Computed values

Calculations on AuAsS (space group Cm, no. 8) with HSE06+D3(BJ) (remark: doubtful) yield a unit-cell volume of 233.7 Å³ and a number of formula units Z of 4.